Calculations on Nd1 S6 Yb3 (P2$_1$/m, #11) (T/K = 300) with r2SCAN+rVV10 yield a Λ$_{median}$ of heat-carrying phonons of 35 nm, a median speed of heat-carrying phonons of 1.9 km/s and a median lifetime of heat-carrying phonons of 18 ps.
Calculations on Fe2 Mn3 O8 (Pmn2$_1$, #31) with hybrid DFT (HSE06) yield a calculated E$_{gap}$ of 0.5 eV.
With rev-vdW-DF2, we obtain for C1 F1 Nd1 (C2/m, #12) a mean atomic volume of 15 A^3/atom.
Calculations on interstitial H in Gd2S3-type Y$_2$O$_3$ with hybrid DFT (HSE06) yield a (+1/-1) level relative to the valence band maximum of 3.30 eV and a (+1/-1) level's depth below the conduction band minimum of 0.97 eV.